Simulation summary

We ran DFT (r2SCAN) on a (010) slab of Ca<sub>2</sub>LaSbO<sub>6</sub> in P2<sub>1</sub>/c (O termination above O and O) and found that its filled surface-state level above E<sub>v</sub> is 0.29 eV, its unoccupied surface-state position below the conduction band edge is 0.85 eV and its direction-averaged surface stress (tensile positive) is 0.5 N/m. We ran HSE12s+SOC on Ta<sub>2</sub>AlC MAX phase in P6<sub>3</sub>/mmc and found that its cell volume per atom is 14.2 A^3/atom. When Fe4Al3 in I4/mmm is calculated with DFT (r2SCAN), the largest atom-resolved magnetic moment is 2.69 Bohr magnetons, the saturation magnetic polarisation J<sub>s</sub> is 0.00 T, the Fermi-level spin polarization magnitude is 0.00 % and the energy gain of the FM state over the most stable alternative spin configuration is -14 meV per magnetic atom. We ran hybrid DFT (HSE06) on RbLi2Be2F7 in P2_1/c and found that its calculated band gap E<sub>g</sub> is 9.71 eV. We ran DFT (r2SCAN) on Ba2Cu2CoO2S2 in I4/mmm and found that its stiffness matrix element C<sub>11</sub> is 152 GPa, its stiffness matrix element C<sub>12</sub> is 69.7 GPa, its stiffness matrix element C<sub>13</sub> is 57.8 GPa, its stiffness matrix element C<sub>33</sub> is 107 GPa, its stiffness matrix element C<sub>44</sub> is 44.3 GPa and its stiffness matrix element C<sub>66</sub> is 54.3 GPa. When Cd3BeO4 in Pmn21 is calculated with DFT (r2SCAN), the refractive index for light polarized along the a axis is 2.226, the index of refraction for b-polarized light is 2.218 and the refractive index for polarisation parallel to the c-axis is 2.224. We ran DFT (r2SCAN) on orthorhombic Y<sub>3</sub>Ge<sub>5</sub> and found that its resistivity at 300 K with current parallel to a is 160 μΩ·cm, its ρ (I ∥ b) at 300 K is 68 μΩ·cm and its resistivity ρ<sub>c</sub> at T = 300 K is 280 μΩ·cm. When Sc<sub>5</sub>HfPt<sub>6</sub> in Immm is calculated with DFT (r2SCAN), the luminous transmittance of a 10 nm thick film is 56 %, the spectral width of the hyperbolic regime is 0.00 eV and the average imaginary part of the interband relative permittivity (800–2500 nm) is 9.6.